{"compound": "orthorhombic SrSnSe₃", "space_group": "Pnma, No. 62", "system": "600 K", "method": "r²SCAN+rVV10", "median speed (heat carriers along the best direction) [km/s]": 1.4, "median lifetime (heat carriers along the best direction) [ps]": 2.3}
{"compound": "La5Ga2Te", "space_group": "I4/mcm", "method": "DFT-r2SCAN", "elastic constant (C11) [GPa]": 77.3, "elastic constant (C12) [GPa]": 16.7, "elastic constant (C13) [GPa]": 33.2, "elastic constant (C33) [GPa]": 54.5, "elastic constant (C44) [GPa]": 21.0}